Calculated properties

Calculations on Bi(IO3)3 (space group P21/c) with r2SCAN shifted to the HSE06 gap yield an index of refraction for b-polarized light (589 nm) of 2.13, an index of refraction at 589 nm for light polarized 10° from the c-axis of 2.16 and a real part of the refractive index at 589 nm with the electric field 35° off the a axis of 2.25.
Calculations on Ag1 Er1 P2 Se6 (space group P-31c) with r2SCAN+rVV10 shifted to the HSE06 gap yield an ordinary refractive index at 589 nm of 3.03 and a refractive index for 589 nm light polarised parallel to the c-axis of 2.66.
With r2SCAN+rVV10 shifted to the HSE06 gap, we obtain for Bi1 Ca2 Cd1 P1 (space group Cmc21) an index of refraction along a at a wavelength of 589 nm of 3.76, an index of refraction for b-polarized light (589 nm) of 4.18 and a refractive index for 589 nm light polarised parallel to the c-axis of 4.12.
Calculations on LaP3O9·3H2O (space group P-6) with r2SCAN shifted to the HSE06 gap yield an ordinary refractive index at 589 nm of 1.55 and a refractive index for 589 nm light polarised parallel to the c-axis of 1.60.
Calculations on K2 Li1 Np3 S8 (space group P1) with r2SCAN+rVV10 shifted to the HSE06 gap yield a real part of the refractive index at 589 nm with the electric field 41° off the a axis of 2.15, an index of refraction at 589 nm for light polarized 48° from the c-axis of 2.25 and a real part of the refractive index at 589 nm with the electric field 60° off the b axis of 2.80.
With r2SCAN shifted to the HSE06 gap, we obtain for AuRhSe2 (space group R-3m) an ordinary refractive index at 589 nm of 4.29 and a refractive index for 589 nm light polarised parallel to the c-axis of 4.91.
With r2SCAN shifted to the HSE06 gap, we obtain for Ge2 Na4 S5 (space group P-1) a n(589 nm, E nearly ⊥ ac) of 2.18, a real part of the refractive index at 589 nm with the electric field 9° off the a axis of 2.27 and an index of refraction at 589 nm for light polarized 12° from the c-axis of 2.29.
Calculations on Cd(BH4)2 (space group P42nm) with r2SCAN shifted to the HSE06 gap yield an ordinary refractive index at 589 nm of 1.74 and a refractive index for 589 nm light polarised parallel to the c-axis of 1.72.
Calculations on Cr3 Na3 S8 Si1 (space group R-3m) with r2SCAN shifted to the HSE06 gap yield an ordinary refractive index at 589 nm of 2.96 and a refractive index for 589 nm light polarised parallel to the c-axis of 2.49.
With r2SCAN shifted to the HSE06 gap, we obtain for Ag2 Ca1 F8 (space group I422) an ordinary refractive index at 589 nm of 1.70 and a refractive index for 589 nm light polarised parallel to the c-axis of 1.87.
With r2SCAN+rVV10 shifted to the HSE06 gap, we obtain for Cl6 Ir1 K1 (space group C2/c) a refractive index at 589 nm nearly normal to the bc plane of 1.68, an index of refraction for b-polarized light (589 nm) of 1.88 and an index of refraction at 589 nm for light polarized 5° from the c-axis of 2.55.
With r2SCAN+rVV10 shifted to the HSE06 gap, we obtain for Cs2CaCd2Se4 (space group C2/m) an index of refraction at 589 nm for light polarized 3° from the c-axis of 2.32, an index of refraction for b-polarized light (589 nm) of 2.36 and a refractive index at 589 nm nearly normal to the bc plane of 2.40.